DFT results

monoclinic LaBrCl₂ [P2₁/m, No. 11] was studied in r2SCAN+rVV10, where its electron mass (at 2° from [101]) equals 31 m_e, its electron mass (along [10−1]) equals 43 m_e and its electron mass (along b) equals 47 m_e.

Na2NiVS4 [P-1] was studied in DFT-r2SCAN, where its electron mass (at 16° from [110]) equals 8.1 m_e and its electron mass (at 7° from [1−10]) equals 20 m_e.

C3H5CuIN3S [P21/c] was studied in r2SCAN+rVV10, where its electron mass (at 6° from the normal to the ab plane) equals 1.7 m_e, its electron mass (along b) equals 5.5 m_e and its electron mass (at 6° from a) equals 12 m_e.

Within DFT-r2SCAN, TlFe2S3 [P21/m] is found to have an electron mass (along b) of 6.1 m_e, an electron mass (at 10° from [101]) of 8.7 m_e and an electron mass (at 10° from [10−1]) of 20 m_e.

Y2Ag2US6 [C2/m] was studied in DFT-r2SCAN, where its electron mass (along b) equals 1.9 m_e, its electron mass (along a) equals 2.6 m_e and its electron mass (normal to the ab plane) equals 22 m_e.

Within DFT-r2SCAN, monoclinic GaNa₃S₃ [P2₁/c, No. 14] is found to have an electron mass (along b) of 0.31 m_e, an electron mass (at 17° from [10−1]) of 0.32 m_e and an electron mass (at 24° from [101]) of 0.34 m_e.

Within r2SCAN+rVV10, monoclinic Y₂Se₂S [C2/m, No. 12] is found to have an electron mass (at 17° from a) of 0.52 m_e, an electron mass (along b) of 0.57 m_e and an electron mass (at 17° from the normal to the ab plane) of 2.7 m_e.

Within r2SCAN+rVV10, triclinic InRbI₃ [P1̄, No. 2] is found to have an electron mass (at 19° from [011]) of 0.55 m_e, an electron mass (at 13° from [01−1]) of 0.88 m_e and an electron mass (at 2° from the normal to the bc plane) of 17 m_e.

Within r2SCAN+U, angelellite (Fe₄O₁₁As₂) [P1̄, No. 2] is found to have an electron mass (at 30° from the normal to the ab plane) of 5.5 m_e and an electron mass (at 21° from a) of 26 m_e.

ZnScInO4 [Imma] was studied in DFT-r2SCAN, where its electron mass (along c) equals 0.31 m_e, its electron mass (along a) equals 0.31 m_e and its electron mass (along b) equals 0.32 m_e.

Within DFT-r2SCAN, rhombohedral Li₃SbSe₃ [R3c, No. 161] is found to have an electron mass (in the ab plane) of 0.51 m_e and an electron mass (along c) of 0.83 m_e.

Within r2SCAN+rVV10, rhombohedral Al₂MgSe₂S₂ [R3̄m, No. 166] is found to have an electron mass (in the ab plane) of 0.33 m_e and an electron mass (along c) of 1.1 m_e.

Within r2SCAN+U+rVV10, monoclinic TiPuBr₆ [C2/m, No. 12] is found to have an electron mass (at 13° from [10−1]) of 1.9 m_e, an electron mass (at 14° from [101]) of 7.8 m_e and an electron mass (along b) of 12 m_e.

Within r2SCAN+rVV10, Cs3Tm2YS6 [C2/m] is found to have an electron mass (along a) of 0.43 m_e, an electron mass (along b) of 0.43 m_e and an electron mass (normal to the ab plane) of 0.55 m_e.

K2Ta2O3F6 [Pnma] was studied in DFT-r2SCAN, where its electron mass (along b) equals 0.85 m_e.

Within DFT-r2SCAN, beta-NaFeO2-type lithium thioindate is found to have an electron mass (along c) of 0.32 m_e, an electron mass (along b) of 0.35 m_e and an electron mass (along a) of 0.41 m_e.